Tl2HgBr8 (C2/m) by r2SCAN+rVV10 -> theoretical bandgap 1.5 eV
bcc Nb(100) covered by rhombohedral Ga2O3(01-12) by r2SCAN+rVV10 (remark: this method missed its lab check) -> clamped-ion relative permittivity of the film in the thickness direction 4.04
NaLiNb2O4 (P-3m1, No. 164), at 600 kelvin by DFT-r2SCAN -> a-axis κph within one 100 nm crystallite 10 W/m-K, intragrain lattice thermal conductivity along b for a grain size of 100 nm 10 W/m-K, single-grain lattice thermal conductivity κl (c axis, 100 nm grain) 1.9 W/m-K
NpMoO4(OH)2 (P-1, No. 2) by DFT-r2SCAN -> electron effective mass m* 2.90 m_e
CoV4S8 (P63/mmc, No. 194) by DFT-r2SCAN -> Co 3d PDOS at EF (states/eV/Co atom) 0.027, V 3d PDOS at EF (states/eV/V atom) 0.12, S 3p PDOS at EF (states/eV/S atom) 0.013
BaAu2GeSeS3 (P1, No. 1) by r2SCAN+rVV10 -> elastic stiffness C45 -0.4 GPa, elastic stiffness C46 -0.3 GPa, elastic stiffness C56 1.9 GPa
CaAsI (P21/m) by r2SCAN+rVV10 -> density of states at the Fermi energy including spin-orbit interaction 0.06 per eV per atom
Cu3In3SiSe8 (P-4, No. 81) by r2SCAN+rVV10 -> principal component of the electric field gradient at the silicon site 0.55 ×10²¹ V/m², EFG asymmetry parameter η at the Si site 0.00
CaNi2As2 (I4/mmm), (114) surface by RPA, on RPBE's structures -> RPA adsorption energy of CO -1.02 eV
Y2Co3 (Cmce, No. 64) by DFT-r2SCAN -> formation energy -0.1 eV per atom
V4WMn3 (P4/mmm) by DFT-r2SCAN -> theoretical bandgap 0.0 eV
Sr2O(CN2) (R-3m, No. 166), missing strontium atom by r2SCAN with HSE06 band edges -> ZPL energy for electron capture by the -1 charge state 3.23 eV, E_rel (e⁻ capture at q = -1) 0.81 eV, average phonon energy ⟨ħω⟩ for electron trapping at a defect of charge -1 57 meV, lower-bound Huang-Rhys factor for capture of an electron by the defect with charge -1 14.1, classical energy barrier to non-radiative electron capture by the defect in charge state -1 1.82 eV, peak photon energy emitted if electron capture by the -1 charge state is radiative 2.42 eV
Y4ScIn2 (R-3m, No. 166) by DFT-r2SCAN -> maximum ρλ over the transport axes 30.5 ×10⁻¹⁶ Ω m², transport spin polarization Pt 48 %
Cu2Ti5O11 (P-1, No. 2) by DFT-HSE06 -> theoretical smallest direct gap 2.42 eV
AuSbS2 (P21/m, No. 11) by r2SCAN+rVV10 -> density 5.77 g/cc, atomisation energy per atom 3.33 eV per atom
CsSmP4O12 (P21/c, No. 14) by DFT-r2SCAN -> formation energy -2.7 eV per atom